With a fit to the RPA's screening (on r2SCAN's bands), we obtain for BaCu2O2 (I41/amd) an inverse range of the dielectric screening of 1.32 Å⁻¹.

Calculations on Pb$_{2}$ZrTiO$_{6}$ (R3m, rhombohedral) with a fit to the RPA's screening (on r2SCAN's bands) yield an inverse range of the dielectric screening of 1.39 Å⁻¹.

Calculations on CdZn$_{3}$Se$_{4}$ (P-43m, cubic) with a fit to the RPA's screening (on r2SCAN's bands) yield an inverse range of the dielectric screening of 1.21 Å⁻¹.

With a fit to the RPA's screening (on r2SCAN's bands), we obtain for Mg2Al2S5 (P-3m1) an inverse range of the dielectric screening of 1.25 Å⁻¹.

With a fit to the RPA's screening (on r2SCAN's bands), we obtain for BaIn$_{2}$P$_{2}$ (P6$_{3}$/mmc, hexagonal) an inverse range of the dielectric screening of 1.19 Å⁻¹.

Calculations on Ag2MgGeTe4 (I-4) with a fit to the RPA's screening (on r2SCAN's bands) yield an inverse range of the dielectric screening of 1.12 Å⁻¹.

Calculations on Ba2WO5 (Cmc21) with a fit to the RPA's screening (on r2SCAN's bands) yield an inverse range of the dielectric screening of 1.33 Å⁻¹.

Calculations on YSnF$_{7}$ (P2$_{1}$, monoclinic) with a fit to the RPA's screening (on r2SCAN's bands) yield an inverse range of the dielectric screening of 1.41 Å⁻¹.